Task: estimate the r2SCAN result for Na2Mg(PO4)F (Pbcn).
Answer: formation energy relative to the convex hull 0.0 meV per atom, cohesive energy E_c 4.96 eV atom⁻¹ and crystal density 2.96 g/cm3

Task: estimate the SCAN result for MoGeSi (C2/m) (remark: doubtful: it includes the strain energy of another functional's geometry).
Answer: formation energy -0.30 eV atom⁻¹

Task: estimate the HSE06+D3(BJ) result for GaAlNSb (Pmn2₁).
Answer: calculated band-gap energy 0.00 eV

Task: estimate the r2SCAN result for ScMn₆Ga₆ (Imm2).
Answer: average Sc Bader charge 1.56 e, average Mn Bader charge 0.14 e and average Ga Bader charge -0.40 e

Q: What does r²SCAN+rVV10 with HSE06 band edges give for a tellurium vacancy (V_Te) in CaYCuTeSe₂ (Cmcm) (remark: further charges may be stable)?
A: The PL FWHM (300 K, electron capture, initial charge +2) is 0.36 eV.

Q: What does r²SCAN+U give for Y2CuPdO6 (P21/c)?
A: The average Bader volume of Y is 11.9 Å^3, the average Bader volume of Cu is 8.5 Å^3, the average Bader volume of Pd is 10.7 Å^3 and the average Bader volume of O is 11.8 Å^3.

Task: estimate the PET-OMAD-S (machine-learned potential) result for In₅Te₆ (C2/m) (-1.5% (010) biaxial strain).
Answer: energy relative to the unstrained structure 2.743 meV per atom and mean in-plane stress (negative in compression) -1.006 GPa

Task: estimate the r2SCAN result for ScNi₂Ga in contact with 4H-SiC (000-1).
Answer: specific interfacial energy 1.02 J m⁻²

Q: What does r²SCAN+rVV10 give for TiRu₂O₇ (C2/c)?
A: The largest atomic magnetic moment is 1.02 μ_B, the μ_0M is 0.00 T and the lowest energy among non-FM spin configurations, referenced to FM is -153 meV per magnetic atom.

Task: estimate the r2SCAN result for Y₃S₄ (C2/m).
Answer: interband ε_2 at 0.5 eV 5.2, interband ε_2 at 0.75 eV 4.5, interband ε_2 at 1 eV 2.7, interband ε_2 at 1.25 eV 3.5, interband ε_2 at 1.5 eV 1.8 and interband ε_2 at 2 eV 0.77

Q: What does r²SCAN+rVV10 give for Te₂SO₇ (Pmn2₁)?
A: The energy difference ΔE (non-polar reference minus polar structure) is 140 meV per atom.

Task: estimate the r²SCAN+rVV10 result for TiP₂O₆F₂ (P-3).
Answer: mean onsite force constant of the titanium atoms 398 N/m, mean onsite force constant of the phosphorus atoms 1043 N/m, mean onsite force constant of the oxygen atoms 375 N/m and mean onsite force constant of the fluorine atoms 254 N/m

Task: estimate the HSE06 result for N on C's site next to P on Si's site in 3C-SiC (F-43m) (remark: shallow levels aren't counted).
Answer: highest stable charge state q_max 2 e and minimum stable charge 0 e

Task: estimate the r²SCAN+rVV10 with HSE06 band edges result for Sn on Hg's site in Ag2HgSnSe4 (Pmn21) (in the growth that favours it most) (remark: further charges may be stable).
Answer: E_form at the VBM (q = +2) 0.11 eV and E_form at the VBM (q = +1) 0.44 eV

Task: estimate the r2SCAN result for La2LuRhO6 (P21/c).
Answer: average La Bader charge 2.13 e, average Lu Bader charge 2.13 e, average Rh Bader charge 1.35 e and average O Bader charge -1.29 e

Task: estimate the r²SCAN+rVV10 result for Cs3Pr2TbTe6 (C2/m) (remark: 4f levels left out).
Answer: formation energy relative to the convex hull 3 meV per atom, crystal density 5.44 g/cm3 and formation energy E_f calculated with spin–orbit coupling (SOC) -1.666 eV atom⁻¹